Computed values

| Compound | Symmetry | Functional | Result |
|---|---|---|---|
| Li3LaSb2 | P-3m1 | r2SCAN | unit cell volume 139.4 Å³; number of formula units Z 1 |
| Cs2PdBr3Cl | Amm2 | PBEsol | unit cell volume (Z = 2) 551.9 Å³ |
| KNa2CaH5 | Immm | r2SCAN+D4 | volume of the unit cell (Z = 2) 305.6 Å³; volume per atom 16.98 Å³ |
| BaAu2Te2 | I4/mmm | HSE06 | unit-cell volume 285.6 Å³; number of atoms in the cell 10 |